Computed values

compound	space group	method	highest thickness-shear piezoelectric coupling K² [%]	maximum e_31,f of a clamped film [C/m2]	largest energy harvesting figure of merit e_31,f²/ε [GPa]
monoclinic Bi3MnO7	Pm, no. 6	r²SCAN+U and HSE06	4.3	1.02	4.2
MgHgSn2P4	I-4	r²SCAN+rVV10 and r²SCAN	0.4	0.15	0.2
berlinite (aluminum phosphate)	-	DFT (r2SCAN)	2.4	0.19	0.9
Ag2HgI4	P-42m	r²SCAN+rVV10 and r²SCAN	16.0	0.39	1.8